MnBe2P2 (P-4m2) was studied in r2SCAN+rVV10, where its unit cell volume equals 75.30 Å³, its number of formula units Z equals 1 and its volume per atom equals 15.06 Å³.
Within PBEsol, Sc₂In₃Al₂N₇ (I4mm) is found to have a unit cell volume (Z = 2) of 312.0 Å³ and a volume per atom of 11.14 Å³.
In4N3P (Pmm2) was studied in SevenNet-0 (machine-learned potential), where its cell volume equals 146.8 Å³, its number of formula units Z equals 1 and its volume per atom equals 18.35 Å³.
Within PET-OMat-S (machine-learned potential), ordered Ti₂Al₀.₅Ga₀.₅ (Cmmm) is found to have a unit-cell volume of 198.8 Å³ and a number of atoms in the cell of 12.
Al₄Ge (I4/m) was studied in LDA, where its unit cell volume equals 163.3 Å³ and its number of formula units Z equals 2.
Within r2SCAN+rVV10, Au4S (P-1) is found to have a unit cell volume of 1534 Å³ and a number of atoms in the cell of 80.
CuGaCl₄ (Cmmm) was studied in PBEsol, where its unit-cell volume equals 245.7 Å³, its number of formula units Z equals 2 and its volume per atom equals 20.47 Å³.
CuZn₂FeTe₄ (I-42m) was studied in r2SCAN+rVV10, where its conventional cell volume equals 434.7 Å³, its number of formula units Z equals 2 and its volume per atom equals 27.17 Å³.
Pb₃Sn₃S₄Te₂ (Cm) was studied in PET-OMAD-S (machine-learned potential), where its unit cell volume equals 648.1 Å³ and its number of atoms in the cell equals 24.
Within PBEsol, Y₃Sc₂In₃N₈ (Cm) is found to have a unit-cell volume (32 atoms) of 412.4 Å³.
Within r²SCAN, CaAl₂GeO₆ (C2/c) is found to have a cell volume V of 489.2 Å³, a number of formula units Z of 4 and a volume per atom of 12.23 Å³.
IrCo₂Si₆ (Immm) was studied in PBEsol, where its volume of the unit cell (Z = 2) equals 240.4 Å³.